compound	symmetry	case	theory	entropy at 298.15 K [J/(mol K)]	experiment
trigonal BaSi2	P-3m1, No. 164	-	PET-OMAD-S (machine-learned potential)	96.81	-
RbYO2	R-3m	-	GGA-PBEsol	106.44	-
CaMg2Sb2 (calcium magnesium antimonide)	P-3m1, No. 164	-	PET-OMAD-S (machine-learned potential)	181.25	-
Ca2SbI	R-3m, No. 166	-	r2SCAN meta-GGA	174.76	-
NbO (niobium oxide)	R-3m, No. 166	-	GGA-PBEsol	42.90	NbO (Pm-3m): standard entropy = 48.1 J/(mol K) (298 K)
B2PN	I-42d, No. 122	-	r2SCAN meta-GGA	27.456	-
CaAl2C2 (calcium aluminum carbide)	P-3m1, No. 164	-	PET-OMAD-S (machine-learned potential)	75.00	-
NbWMo2	P4/mmm	-	r2SCAN meta-GGA	117.80	-
ScInN2	P4/nmm	-	r2SCAN meta-GGA	77.68	-
BaO (barium oxide)	P6_3/mmc, No. 194	from an initial WZ structure	PET-OMAD-S (machine-learned potential)	69.28	BaO (Fm-3m): standard entropy = 70.42 J/(mol K) (298 K)
LiBaAs (lithium barium arsenide)	P-6m2, No. 187	-	GGA-PBEsol	107.82	-
In2Te5 (indium telluride)	I4/m, No. 87	-	GGA-PBEsol	336.84	-